Calculated properties

Task: estimate the r²SCAN result for monoclinic ZnNa2Ge2S6 (Cc).
Answer: vibrational entropy (50 K) 43 J/(mol K), vibrational entropy (100 K) 120 J/(mol K), vibrational entropy (200 K) 251 J/(mol K), vibrational entropy (298 K) 345 J/(mol K), vibrational entropy (600 K) 526 J/(mol K) and vibrational entropy (1000 K) 664 J/(mol K)

Q: What does r2SCAN, quasi-harmonic to first order, at constant pressure, with the electrons' part, if any give for rhombohedral NiCaO2 (R-3m)?
A: The heat capacity at constant pressure at 300 K by r2SCAN is 83.6 J/(mol K).

Q: What does r2SCAN+rVV10 give for Ba2MnGaSe5 (Cmc21)?
A: The energy above hull is 68 meV/atom, the cohesive energy is 4.18 eV/atom, the states at Fermi level is 0.26 per eV per atom, the unenhanced Sommerfeld coefficient is 5.58 mJ/(mol K²) and the density is 5.34 g/cm³.

Q: What does r²SCAN give for Cu6Zn8Al (R-3)?
A: The energy above hull is 75 meV/atom, the cohesive energy is 2.65 eV/atom, the states at Fermi level is 0.32 per eV per atom, the unenhanced Sommerfeld coefficient is 11.2 mJ/(mol K²) and the density is 7.28 g/cm³.

Q: What does r²SCAN give for monoclinic Ir2La6O (P21/c)?
A: The energy above hull is 30 meV/atom, the cohesive energy is 5.65 eV/atom, the states at Fermi level is 0.74 per eV per atom, the unenhanced Sommerfeld coefficient is 15.75 mJ/(mol K²), the density is 8.21 g/cm³ and the formation energy with spin-orbit coupling is -1.118 eV/atom.

Q: What does PBEsol+DMFT give for monoclinic CoCa3C4 (C2/m) (+1% (100) biaxial strain)?
A: The electronic heat capacity coefficient γ is 18.048 mJ/(mol K²).

Task: estimate the r²SCAN result for BaMg4Sn3 (P4/mmm).
Answer: energy above hull 0.0 meV/atom, cohesive energy 2.80 eV/atom, states at Fermi level 0.10 per eV per atom, unenhanced Sommerfeld coefficient 1.84 mJ/(mol K²), density 4.37 g/cm³ and formation energy with spin-orbit coupling -0.466 eV/atom

Q: What does r²SCAN give for MnRu6Si5 (Cmmm)?
A: The energy above hull is 5 meV/atom, the cohesive energy is 5.99 eV/atom, the states at Fermi level is 0.24 per eV per atom, the unenhanced Sommerfeld coefficient is 6.8 mJ/(mol K²) and the density is 8.89 g/cm³.

Q: What does r²SCAN give for orthorhombic TiPTe (Immm)?
A: The energy above hull is 68 meV/atom, the cohesive energy is 4.26 eV/atom, the states at Fermi level is 0.10 per eV per atom, the unenhanced Sommerfeld coefficient is 0.69 mJ/(mol K²), the density is 5.65 g/cm³ and the formation energy with spin-orbit coupling is -0.806 eV/atom.

Task: estimate the PBEsol+DMFT result for Hf2Co6B (Fm-3m) (+0.75% biaxial strain in the (001) plane).
Answer: electronic heat capacity coefficient γ 33.300 mJ/(mol K²)

Task: estimate the r²SCAN result for orthorhombic WHfSi (Pnma).
Answer: energy above hull 0.0 meV/atom, cohesive energy 6.99 eV/atom, states at Fermi level 0.36 per eV per atom, unenhanced Sommerfeld coefficient 2.52 mJ/(mol K²), density 13.15 g/cm³ and formation energy with spin-orbit coupling -0.655 eV/atom

Task: estimate the r²SCAN result for RhIr3Al4 (I4/mmm).
Answer: energy above hull 2 meV/atom, cohesive energy 6.22 eV/atom, states at Fermi level 0.27 per eV per atom, unenhanced Sommerfeld coefficient 5.12 mJ/(mol K²), density 12.23 g/cm³ and formation energy with spin-orbit coupling -1.049 eV/atom

Q: What does r2SCAN+rVV10 give for orthorhombic AuLaBaSe2S (Cmcm)?
A: The vibrational entropy (50 K) is 51.0 J/(mol K), the vibrational entropy (100 K) is 115.8 J/(mol K), the vibrational entropy (200 K) is 205.2 J/(mol K), the vibrational entropy (298 K) is 261.6 J/(mol K), the vibrational entropy (600 K) is 364.2 J/(mol K) and the vibrational entropy (1000 K) is 440.4 J/(mol K).

Q: What does r²SCAN give for monoclinic AuY3Ge3 (C2/m)?
A: The energy above hull is 31 meV/atom, the cohesive energy is 4.84 eV/atom, the states at Fermi level is 0.30 per eV per atom, the unenhanced Sommerfeld coefficient is 5.04 mJ/(mol K²), the density is 7.41 g/cm³ and the formation energy with spin-orbit coupling is -0.931 eV/atom.

Q: What does PBEsol+DMFT give for rhombohedral GaPdO2 (R-3m)?
A: The electronic heat capacity coefficient γ is 1.496 mJ/(mol K²).

Q: What does r2SCAN, harmonic, at constant volume give for BaBi2Ta2O9 (Fmm2)?
A: The harmonic heat capacity at 298 K by r2SCAN is 281 J/(mol K).